Simulation summary

Fm3̄m ZrO₂(111)/Pnma Sr₂Si(100) by r²SCAN+rVV10 → work of separation 0.687 J m⁻², shortest distance across the interface 2.43 angstrom, interface dipole 1.11 eV
Sc2In (P63/mmc) by r²SCAN → largest phonon frequency in the Brillouin zone 244 cm⁻¹, centroid of the phonon DOS 146 cm⁻¹, Debye temperature ΘD based on the mean phonon frequency ⟨ω⟩ 279 K, widest phononic band gap 8 cm⁻¹, zero-point energy correction 27.1 meV per atom, specific heat at constant volume at 298 K 0.349 J/g·K
Ti₂VS₄ (C2/m) by r²SCAN → calculated band-gap energy 0.00 eV
KAgGeF₆ (P312) by r²SCAN → conduction-band effective mass 0.65 m_0
MgTi(BO₃)₂ (R3̄), temperature: 300 by r²SCAN → phonon thermal conductivity κph in the direction where it is highest, from the Boltzmann equation with r2SCAN at 300 K 14.43 W/mK, mean κ_lat at 300 K with no phonon–isotope scattering (r2SCAN phonon BTE) 13.18 W/mK, τ_4ph⁻¹/τ_tot⁻¹ for heat-carrying modes (r2SCAN-BTE, T = 300 K) 4.6 %, Λ50 at 300 K (phonon BTE, r2SCAN) 24.9 nm, κph,a (300 K, r2SCAN BTE) 14.43 W/mK, κph(300 K) parallel to b from the Peierls–Boltzmann equation at the r²SCAN level 14.43 W/mK
EuRuRhGe₂ (I4̄m2) by r²SCAN → mean Eu Bader volume 18.9 Å^3, mean Ru Bader volume 19.1 Å^3, mean Rh Bader volume 19.1 Å^3, mean Ge Bader volume 17.6 Å^3
P2₁ HfZrO₄(001) [ferroelectric hafnia (100)] covered by R3̄m BaSiF₆(101̄0) by r²SCAN+rVV10 with HSE06 band edges → valence-band offset (film minus the substrate) -2.73 eV, conduction-band offset (film minus the substrate) 1.87 eV
Sc2AuSi (Amm2) by r²SCAN → real part of the dielectric constant at a wavelength of 633 nm 3.2, imaginary part of the relative permittivity at 633 nm 21
C₆H₁₄CuN₂O₅ (C2/c) by HSE06 → calculated band-gap energy 4.27 eV
La2Ni2Sn3 (Cmcm) by r²SCAN → ε2^inter(0.5 eV) 37, ε2^inter(0.75 eV) 35, ε2^inter(1 eV) 27, ε2^inter(1.25 eV) 25, ε2^inter(1.5 eV) 24, ε2^inter(2 eV) 17
Mg₂Zn₃SeS₄ (I4̄m2), (100)-oriented surface by r²SCAN → surface energy σ 0.55 J m⁻²
Mn₂VSbO₆ (P2₁/c) by r²SCAN+U → TN 37 K, magnetic transition temperature from mean-field theory (MFT) 61 K, Weiss temperature -99 K, magnon energy bandwidth 17 meV, maximum magnon velocity v_max 2.4 km s⁻¹, minimum spin-wave velocity 1.1 km s⁻¹
Sc2Al (P63/mmc) by r²SCAN → ε2^inter(3 eV) 14, ε2^inter(5 eV) 5.3
ZnZr₃Ti₂ (P4/mmm), in the MgZr₃Ti₂ lattice by HSE06 → D(E) averaged from about 0.2 eV below to about 0.2 eV above EF 0.846 states/eV per atom
CsTlZn2Cl6 (C2/c) by r²SCAN+rVV10 → Vzz at the Zn nucleus 4.47 ×10²¹ V/m², quadrupole asymmetry parameter for zinc 0.71, magnitude of e²qQ/h at the Zn site 13.2 MHz, maximum zinc nuclear quadrupole resonance (NQR) frequency 3.66 MHz
YRh (P2₁/m) by r²SCAN+SOC → D(E) averaged from about 0.4 eV below to about 0.4 eV above EF 0.404 states/eV per atom